Computed values

hexagonal GeIn$_3$PtRhY$_3$ (P-6, no. 174) / r2SCAN / formation energy -1.0 eV/atom
orthorhombic MoV$_5$ (Cmmm, no. 65) / r2SCAN / formation energy -0.1 eV/atom